{"formula": "Re2N (10-11) surface", "sg": "P6_3/mmc", "case": "outermost layer Re, subsurface Re", "xc": "r2SCAN", "vacuum work function [eV]": 5.2}
{"formula": "Sc2HfIr3Ge3", "sg": "Amm2", "xc": "r2SCAN", "NN Ir–Ge separation [Å]": 2.53, "NN Sc–Ge separation [Å]": 2.77, "NN Hf–Ge separation [Å]": 2.79}
{"formula": "Ca2Mn2As2N", "sg": "I4/mmm", "xc": "r2SCAN", "EFG tensor eigenvalue Vzz for N [×10²¹ V/m²]": -3.76, "EFG asymmetry (N)": 0.00, "N quadrupolar coupling magnitude [MHz]": 1.86, "maximum nitrogen nuclear quadrupole resonance (NQR) frequency [MHz]": 1.39}
{"formula": "TiCrIrGa", "sg": "F-43m", "xc": "r2SCAN", "Ti 3d PDOS at EF (states/eV/Ti atom)": 0.64, "Cr 3d PDOS at EF (states/eV/Cr atom)": 1.27, "Ir 5d PDOS at EF (states/eV/Ir atom)": 0.30, "Ga 4s PDOS at EF (states/eV/Ga atom)": 0.012, "Ga 4p PDOS at EF (states/eV/Ga atom)": 0.052}
{"formula": "Ti5Co2", "sg": "C2/c", "case": "at 5 GPa", "xc": "HSE06", "remark": "doubtful: the cell's symmetry or starting geometry may have kept it from a lower structure", "V/N [A^3/atom]": 15}
{"formula": "NbIrCo2", "sg": "Amm2", "xc": "r2SCAN", "V/N [A^3/atom]": 13}
{"formula": "KAg2FeV2O8", "sg": "P-3", "xc": "r2SCAN+U", "frequency of the highest phonon mode [cm-1]": 973, "highest LO phonon frequency at Γ [cm-1]": 965, "⟨ωph⟩ [cm-1]": 326, "TD derived from the average phonon frequency [K]": 626, "widest gap in the phonon density of states [cm-1]": 268, "vibrational zero-point energy [meV/atom]": 60.6}
{"formula": "La6RuAu5", "sg": "Immm", "xc": "r2SCAN", "Drude plasma energy ħΩ_p [eV]": 3.48, "rms band velocity at the Fermi level [×10⁵ m/s]": 3.83, "bulk resistivity × electron mean free path [×10⁻¹⁶ Ω m²]": 16.9, "lowest free-carrier plasma energy [eV]": 3.29, "ħω_p (max) [eV]": 3.62, "resistivity–mean free path product along the best axis [×10⁻¹⁶ Ω m²]": 15.8}
{"formula": "Rb2O2", "sg": "Cmce", "xc": "r2SCAN shifted to the HSE06 gap", "n (E ∥ a, λ = 589 nm)": 1.59, "nb(589 nm)": 1.69, "nc(589 nm)": 1.64}
{"formula": "YFe2Co2", "sg": "I4/mmm", "xc": "r2SCAN + spin-orbit coupling", "Co orbital moment for magnetization along the c axis [μ_B]": 0.065, "Co orbital magnetic moment (spin quantization axis along a) [μ_B]": 0.059}
{"formula": "Ir(111) on Ta-ended Ta2N(0001) (ε-Fe2N structure)", "xc": "r2SCAN+rVV10", "separation between the metal and substrate slabs [Å]": 2.14}
{"formula": "La2Mg4NiCu", "sg": "Amm2", "xc": "r2SCAN", "imaginary part of the interband dielectric function at 0.5 eV": 64, "imaginary part of the interband dielectric function at 0.75 eV": 50, "imaginary part of the interband dielectric function at 1 eV": 31, "imaginary part of the interband dielectric function at 1.25 eV": 26, "imaginary part of the interband dielectric function at 1.5 eV": 30, "imaginary part of the interband dielectric function at 2 eV": 24}
{"formula": "CaAl4O7", "sg": "C2/c", "case": "T = 300 K", "xc": "r2SCAN", "phonon thermal conductivity [W m⁻¹ K⁻¹]": 6.7, "κL (isotopically pure) [W m⁻¹ K⁻¹]": 6.7, "phonon thermal conductivity for a grain size of 100 nm [W m⁻¹ K⁻¹]": 4.5, "lattice heat diffusivity [mm²/s]": 3.0, "volumetric heat capacity at constant volume [MJ/(m³ K)]": 2.24, "heat-capacity-weighted anharmonic phonon linewidth as a percentage of frequency": 2.0}
{"formula": "MnAlSi", "sg": "I4mm", "case": "Ga incorporated on the Si sublattice (GaSi)", "xc": "r2SCAN with HSE06 band edges", "(0/1-) thermodynamic transition level above the valence band edge [eV]": 0.01, "(0/1-) thermodynamic transition level below the conduction band edge [eV]": 2.03}
{"formula": "CoFeTi4S8", "sg": "P-1", "xc": "r2SCAN", "saturation magnetic polarisation Js [T]": 0.17, "spin polarisation P(EF) [%]": -58}
{"formula": "BaPr2CoS5", "sg": "I4/mcm", "xc": "r2SCAN", "bulk modulus K [GPa]": 66}
{"formula": "BaGa2O4", "sg": "Ama2", "xc": "r2SCAN", "V/N [A^3/atom]": 16}
{"formula": "InWO4", "sg": "Cmmm", "xc": "r2SCAN+U", "calculated band gap Eg [eV]": 2.1}
{"formula": "Ag3(SO4)F", "sg": "P-43m", "xc": "r2SCAN", "shear modulus [GPa]": 7.3, "elastic modulus (E) [GPa]": 21.3, "Poisson's ratio (μ)": 0.45, "crystal density [g/cm^3]": 5.85, "K [GPa]": 73.9, "universal anisotropy factor AU": 0.35}
{"formula": "Pd3InSn2", "sg": "P-6m2", "xc": "LAK", "density of states within about 0.2 eV of the Fermi energy [states/eV per atom]": 0.427}
{"formula": "C12H13NO3S", "sg": "P2_1", "xc": "r2SCAN+rVV10", "n-type DOS effective mass [m_e]": 7.0, "effective DOS Nc (T = 300 K) [per cm³]": 4.6e+20, "spacing of the two lowest CBs [eV]": 0.00, "mh* [m_e]": 21, "m*_DOS,h [m_e]": 11, "Nv at 300 K [per cm³]": 9.3e+20}
{"formula": "Zr10Ga6N", "sg": "P-31m", "xc": "r2SCAN", "ħΩ_p [eV]": 2.5, "rms Fermi velocity √⟨v_F²⟩ [×10⁶ m/s]": 0.22, "DOS at EF summed over both spin channels [per eV per atom]": 0.90, "dimensionless electron–phonon coupling (EPC) strength λ": 0.89, "transport electron-phonon coupling constant": 0.93, "phonon energy at which the cumulative transport electron-phonon coupling reaches half its total [meV]": 14}
{"formula": "Sb2Te2Se", "sg": "R3m", "case": "conduction electrons", "xc": "r2SCAN + spin-orbit coupling", "remark": "The undoped crystal's own electrons and holes change the coefficient by 10 μV/K or more up to 10¹⁸ per cm³ at 300 K, up to 10¹⁹ at 600 K and up to 10²⁰ at 900 K, and the second set's often at heavier doping and lower temperature too. Those values, of which some even have their sign reversed, hang on the gap, and on giving electrons and holes the same relaxation time. r2SCAN usually makes a gap too narrow. HSE06 gives these bands a gap of 0.28 eV", "maximum S²σ/τ at 600 K [×10¹⁰ W/(m K² s)]": 49, "maximum S²σ/τ at 900 K [×10¹⁰ W/(m K² s)]": 85}
{"formula": "Ga3AlBN5", "sg": "R3m", "xc": "rev-vdW-DF2", "hole effective mass mh* harmonically averaged over directions [m_e]": 0.558}